Simulation summary

Task: estimate the r2SCAN+D3(BJ) result for S-site As (site 8 of 8) in ordered Hf0.5Zr0.25Ti0.25S2 (No. 1) (1 in 16).
Answer: theoretical HOMO-LUMO gap 0.000 eV

Q: What does r2SCAN+rVV10 give for Cl substituting for S in SrS2 (C2/c) (1 in 16)?
A: The theoretical HOMO-LUMO gap is 0.000 eV.

Task: estimate the DFT-r2SCAN result for vanadium-site Te in alpha-zinc orthovanadate (1 in 4).
Answer: theoretical HOMO-LUMO gap 0.772 eV

Task: estimate the DFT-PBEsol result for Ag-site Ta in silver indium telluride (AgInTe2) (No. 122) (25% Ta).
Answer: theoretical HOMO-LUMO gap 0.000 eV

Q: What does DFT-r2SCAN give for a neutral missing Se atom (site 2 of 3) in ordered W0.25Mo0.75Se1.5Te0.5 (No. 44) (24-atom cell)?
A: The theoretical HOMO-LUMO gap is 0.186 eV.

Task: estimate the DFT-HSE06 result for BiGa2SbO8 (No. 65).
Answer: theoretical HOMO-LUMO gap 1.645 eV

Task: estimate the DFT-HSE06 result for ordered InP0.125As0.75Sb0.125 (No. 8).
Answer: theoretical HOMO-LUMO gap 0.159 eV

Task: estimate the optB88-vdW result for Se substituting for Te in Cu2HgSnTe4 (I-42m) (1 in 16).
Answer: theoretical HOMO-LUMO gap 0.000 eV

Task: estimate the AM05 result for P-site Sb in Ga3NP2 (No. 44) (1 in 10).
Answer: theoretical HOMO-LUMO gap 0.087 eV

Task: estimate the BLYP result for Os substituting for Ru in FeSi-type RuSi (P213) (1 in 16).
Answer: theoretical HOMO-LUMO gap 0.191 eV

Task: estimate the DFT (LDA) result for a neutral missing Mo atom in MnMoWV (No. 216) (32-atom cell).
Answer: theoretical HOMO-LUMO gap 0.000 eV

Task: estimate the DD-RSH-CAM result for Si-site Ni in orthorhombic magnesium silicon nitride (No. 33) (1 in 8).
Answer: theoretical HOMO-LUMO gap 1.933 eV, cell spin magnetic moment 2 μ_B and largest local magnetic moment (spin contribution) 2.043 μ_B